Simulation summary

With PBEsol, we obtain for TiSiGe [P2/c] a cell volume V of 175.6 Å³ and a number of formula units Z of 4. Calculations on NaCl-type TmAs with SCAN yield a cell volume (Z = 4) of 184.8 Å³ and a volume per atom of 23.10 Å³. With r2SCAN, we obtain for cotunnite-type PbBr2 [Pnma] a unit cell volume of 378.4 Å³ and a number of formula units Z of 4. With r2SCAN, we obtain for Zr2Ni9Ge [P4/mmm] a conventional cell volume of 146.5 Å³ and a number of atoms in the cell of 12. With LDA, we obtain for In2TeS [P4/mmm] a conventional cell volume of 99.40 Å³ and a number of formula units Z of 1. With PET-MAD-S 1.6 (machine-learned potential), we obtain for B7AlAs2Sb6 [Pm] a conventional cell volume (16 atoms) of 289.9 Å³ and a volume per atom of 18.12 Å³. Calculations on C24H14N2O2S2 [P21/c] with LDA yield a cell volume V (Z = 2) of 825.5 Å³ and a volume per atom of 9.381 Å³. Calculations on Li2AgF4 [Cmmm] with PBE yield a unit cell volume of 177.2 Å³, a number of atoms in the cell of 14 and a volume per atom of 12.66 Å³. With HSE06, we obtain for Y2TaAs3O [Immm] a cell volume of 296.0 Å³ and a number of formula units Z of 2. Calculations on LuCuGe [P63mc] with PBEsol yield a unit cell volume (Z = 2) of 103.2 Å³. With BEEF-vdW, we obtain for AuTeI [P21/c] a unit-cell volume (Z = 4) of 450.6 Å³. Calculations on MgZr4N5 [I4/m] with PBEsol yield a conventional cell volume of 230.6 Å³ and a number of formula units Z of 2. Calculations on BaSrMgWO6 [F-43m] with r2SCAN yield a volume of the conventional unit cell of 514.4 Å³ and a number of atoms in the cell of 40. With PET-OMat-S (machine-learned potential), we obtain for In4GaPAs4 [Cm] a unit cell volume (20 atoms) of 557.3 Å³. With TM, we obtain for Sr2GeO4 [I4/mmm] a cell volume (Z = 2) of 183.6 Å³. With r2SCAN, we obtain for B4PAsSb2 [Amm2] a volume of the unit cell of 244.3 Å³ and a number of formula units Z of 2. Calculations on NdPt4B [P6/mmm] with r²SCAN+rVV10 yield a cell volume of 195.6 Å³ and a number of atoms in the cell of 12. With PBEsol, we obtain for AgTl2CrCl6 [C2/m] a cell volume V of 477.8 Å³, a number of atoms in the cell of 20 and a volume per atom of 23.89 Å³. Calculations on In2Ga3As5 [R3m] with PBEsol yield a unit cell volume (hexagonal axes) of 745.8 Å³, a number of formula units Z of 3 and a volume per atom of 24.86 Å³. Calculations on Ba4Sr2Te5S [Cm] with r2SCAN yield a cell volume V of 958.9 Å³ and a number of formula units Z of 2. Calculations on TaIr7 [P-6m2] with r2SCAN yield a conventional cell volume of 581.2 Å³, a number of formula units Z of 5 and a volume per atom of 14.53 Å³. Calculations on Ta6AlSi [Pm-3] with r2SCAN yield a volume of the conventional unit cell of 135.8 Å³ and a number of atoms in the cell of 8. Calculations on Ag2WS4 [I-42m] with r2SCAN yield a unit cell volume of 357.3 Å³ and a number of atoms in the cell of 14. Calculations on Ruddlesden–Popper Li2SrNb2O7 [I4/mmm] with r2SCAN yield a unit-cell volume of 282.2 Å³ and a number of atoms in the cell of 24. With r2SCAN, we obtain for ScZrCo [Cm] a cell volume of 229.9 Å³ and a number of atoms in the cell of 12. With r2SCAN, we obtain for RbScTe2 [P-3m1] a unit cell volume of 138.7 Å³ and a number of atoms in the cell of 4. Calculations on AgCu2PSe4 [P-42m] with HSE06 yield a unit cell volume (Z = 1) of 244.6 Å³ and a volume per atom of 30.57 Å³. Calculations on Si6Ge3CSn2 [Cm] with GFN1-xTB (tight binding) yield a volume of the conventional unit cell (Z = 2) of 519.1 Å³. With r2SCAN, we obtain for Ni3Al2Si2 [R-3m] a cell volume V (hexagonal axes, 21 atoms) of 258.9 Å³. Calculations on NdY2O4Cl [P4/mmm] with r2SCAN (remark: doubtful: the cell isn't fully relaxed) yield a unit cell volume (8 atoms) of 139.5 Å³ and a volume per atom of 17.44 Å³. Calculations on HfWTe8 [P422] with MACE-MPA-0 (machine-learned potential) yield a unit cell volume of 300.7 Å³ and a number of formula units Z of 1. With PBEsol, we obtain for Hf4Fe4Ir2Rh2AlIn3 [Fmm2] a unit cell volume of 975.1 Å³ and a number of formula units Z of 4.